First-principles data

r²SCAN+rVV10 run on film of ZrSiS (001) on NaInS2 (10-14) finished: minimum distance across the interface d_min = 3.23 angstrom, potential step due to the interface dipole = 0.05 eV